Simulation summary

## orthorhombic Na2Se3 (space group Cmc2_1, No. 36)
r2SCAN+rVV10 results
bulk modulus B_0: 26 GPa